{"formula": "K3NpO4(OH)2·2H2O", "sg": "P21/c", "xc": "r2SCAN meta-GGA", "calculated bandgap energy [eV]": 1.81}
{"formula": "orthorhombic BiSbSe3", "sg": "Pnma", "case": "Sn-on-Sb substitution (Sn(Sb))", "xc": "r2SCAN+rVV10 with HSE06 band edges", "remark": "further charges may be stable", "free-to-bound emission linewidth at 300 K (electron capture in charge state 0) [eV]": 0.33}
{"formula": "AuCl (gold(I) chloride)", "sg": "I41/amd", "xc": "HSE06 + spin-orbit coupling", "Seebeck coefficient along a at zero doping and T = 900 K [μV/K]": -865, "intrinsic Scc(900 K) [μV/K]": -282}
{"formula": "Cu2CdSiSe2S2", "sg": "C2", "case": "P-on-Si substitution (P(Si)), Δμ at the growth limit of lowest defect ΔHf", "xc": "r2SCAN with HSE06 band edges", "midgap formation energy [eV]": 2.01}
{"formula": "Nb2MoCu", "sg": "P4/mmm", "xc": "DFT-LDA", "electronic density of states near the Fermi level (within about 0.4 eV) [states/eV per atom]": 0.776}
{"formula": "Pd2Te", "sg": "Pnma", "xc": "PBEsol+DMFT at 600 K with a fixed double counting, paramagnetic", "calculated paramagnetic-phase band gap from dynamical mean-field theory [eV]": 0.0, "DMFT mass enhancement": 1.00, "γ per formula unit (DMFT) [mJ/(mol K²)]": 3.9, "largest single-axis instantaneous local moment from dynamical mean-field theory [Bohr magnetons]": 0.70, "largest dynamically screened local magnetic moment along a single axis in the paramagnetic phase (DMFT) [Bohr magnetons]": 0.00}
{"formula": "anti-K2NiF4-type K4OBr2", "xc": "r2SCAN+rVV10", "EFG tensor eigenvalue Vzz for O [×10²¹ V/m²]": 1.14, "asymmetry parameter η of the O EFG tensor": 0.00, "magnitude of the O quadrupole coupling constant [MHz]": 0.708, "highest NQR transition frequency for O [MHz]": 0.212, "EFG tensor eigenvalue Vzz for Br [×10²¹ V/m²]": -2.07, "asymmetry parameter η of the Br EFG tensor": 0.00}
{"formula": "LaRh4Sn", "sg": "F-43m", "xc": "r2SCAN meta-GGA", "absorption cross section per unit volume of a small sphere in water from 400 to 700 nm [μm²/μm³]": 16, "absorption cross section per unit volume of a small sphere in water from 700 to 1350 nm [μm²/μm³]": 3.0}
{"formula": "MgTiIrGa", "sg": "F-43m", "xc": "r2SCAN meta-GGA", "Ti-3d N(EF) per eV per Ti atom": 0.62, "Ir-5d N(EF) per eV per Ir atom": 0.36, "Ga-4s N(EF) per eV per Ga atom": 0.055, "Ga-4p N(EF) per eV per Ga atom": 0.080}
{"formula": "Rb4Pu3HfS8", "sg": "R-3m", "xc": "r2SCAN+rVV10", "local magnetic moment on Pu [Bohr magnetons]": 4.89, "local magnetic moment on Hf [Bohr magnetons]": 0.09}
{"formula": "CuHgInTe3", "sg": "Cm", "xc": "HSE06 hybrid DFT", "calculated bandgap energy [eV]": 0.53}
{"formula": "V2TeSe3", "sg": "Pm", "xc": "PBEsol+DMFT at 600 K with a fixed double counting, paramagnetic", "calculated paramagnetic-phase band gap from dynamical mean-field theory [eV]": 0.0, "DMFT mass enhancement": 2.10, "γ per formula unit (DMFT) [mJ/(mol K²)]": 44.2, "instantaneous local moment from dynamical mean-field theory [Bohr magnetons]": 2.03, "DMFT persistent local moment [Bohr magnetons]": 1.00}
{"formula": "Ti3GeO8", "sg": "C222", "case": "Ge interstitial (Ge(i))", "xc": "r2SCAN with HSE06 band edges", "remark": "further charges may be stable", "FWHM at 300 K of the luminescence from hole capture by a centre of charge +3 [eV]": 0.66}
{"formula": "TiRuO3", "sg": "R-3", "xc": "DFT (PBEsol)", "compression modulus [GPa]": 247}
{"formula": "TaTcO4", "sg": "I41md", "xc": "HSE06 hybrid DFT", "calculated bandgap energy [eV]": 2.03}
{"formula": "CdGa4Sb4Se", "sg": "R3m", "case": "(0001) biaxial strain, ε = +0.8%", "xc": "GW (G0W0@r2SCAN)", "calculated bandgap energy [eV]": 0.93}